DFT results

Mg4S5Cl6 in P-1; DFT-r2SCAN; cell volume V 808.8 Å³; number of formula units Z 2
monoclinic SnHg₁₇Mg₁₈S₃₆ in C2; r2SCANh; cell volume V 3496 Å³; number of atoms in the cell 144
AgAlGeTe4 in I-4; r2SCAN+rVV10; cell volume V 432.9 Å³; number of formula units Z 2
rhombohedral Sb₂Ga₃N₅ in R3m; PET-OMat-S (machine-learned potential); cell volume V (hexagonal axes, Z = 3) 445.5 Å³
trigonal AlGa₃In₂P₆ in P3m1; SevenNet-0+D3(BJ) (machine-learned potential); cell volume V (12 atoms) 262.2 Å³; volume per atom 21.85 Å³
rhombohedral Ag₂CaGe in R3̄m; DFT-r2SCAN; cell volume V (hexagonal axes, Z = 3) 259.9 Å³; volume per atom 21.66 Å³
ZrGe in Fm-3m; DFT (LDA); cell volume V 155.3 Å³; number of formula units Z 4
cubic Co₁₆Ru₄ZrHf₃ in P4̄3m; DFT-PBEsol; cell volume V (24 atoms) 296.0 Å³; volume per atom 12.33 Å³